Simulation summary

compound & space group & functional & unit-cell volume (hexagonal axes) [Å³] & number of atoms in the cell \\
\hline
CaIn2TiO6 & R3 & r²SCAN & 368.7 & 30 \\